| Formula | Symmetry | System | Theory | Median free path (heat carriers) [nm] | Median speed (heat carriers) [km/s] | Median lifetime (heat carriers) [ps] |
|---|---|---|---|---|---|---|
| lutetium molybdenum oxide LuMoO4 | C2/c, monoclinic | at 600 K | r²SCAN+U | 14 | 2.9 | 4.3 |
| Cu2HgSnTeSe3 | Cm, monoclinic | at 300 K | r²SCAN+rVV10 | 61 | 1.6 | 33 |
| HfZrTiPd4As4 | Pm, monoclinic | at 300 K | r2SCAN | 51 | 2.3 | 18 |
| BaSrMn2O5 | P4/mmm | at 300 K | r²SCAN+U | 48 | 3.3 | 14 |
| CaMg2SbN | P4/mmm, tetragonal | at 300 K | r2SCAN | 11 | 3.1 | 3.9 |
| defect chalcopyrite HgAl2Te4 | - | at 300 K | r²SCAN+rVV10 | 82 | 1.6 | 44 |
| barium trisulfide | P21212, orthorhombic | at 300 K | r²SCAN+rVV10 | 14 | 2.1 | 5.8 |
| Hg2CdZnS4 | I-42m | at 300 K | r2SCAN | 8.4 | 1.5 | 5.5 |
| InAl2Sb3 | Cc | at 300 K | r²SCAN+rVV10 | 510 | 2.2 | 230 |
| SrAs2O6 | P63/mcm, hexagonal | at 600 K | r2SCAN | 16 | 3.4 | 5.7 |
| nickel(II) arsenate | P-1, triclinic | at 300 K | r²SCAN+U | 18 | 3.3 | 4.7 |
| AgAlGeSe4 | I-4 | at 300 K | r²SCAN+rVV10 | 56 | 1.7 | 29 |
| sodium manganese chromium fluoride NaMnCrF6 | P321, trigonal | at 300 K | r²SCAN+U | 22 | 2.3 | 8.7 |
| zinc sulphide | P3m1, trigonal | at 600 K | r2SCAN | 120 | 2.5 | 36 |
| lanthanum yttrium selenide LaY3Se6 | P21/m, monoclinic | at 600 K | r²SCAN+rVV10 | 10 | 2.1 | 5.1 |
| Cu2MgGeTe4 | I-42m | at 300 K | r²SCAN+rVV10 | 95 | 1.8 | 51 |